Calculated properties

Rb3NI (P-1) / r²SCAN+rVV10 / μ0M 0.028 T / P(EF) 46 %
La2Ag2Ga3 (C2/m) / r2SCAN / Bader volume averaged over La sites 23.7 Å³ / Bader volume averaged over Ag sites 23.4 Å³ / Bader volume averaged over Ga sites 20.8 Å³
Hf4CN (Imma) / r2SCAN (remark: metallic, and in good metals electrons carry most of the heat) / Pugh's ductility index (B/G) 3.42 / longitudinal wave velocity 4.19 km s⁻¹ / speed of sound (transverse waves) 1.92 km s⁻¹ / mean sound speed 2.17 km s⁻¹ / ΘD 257 K / minimum lattice thermal conductivity κ_min 0.71 W/m-K
AuNiLa4 (P21/m) / r2SCAN / compression modulus 36 GPa